DFT results

1. NaMgRhH6 [F-43m]: AM05 CBM effective mass 0.48 m_0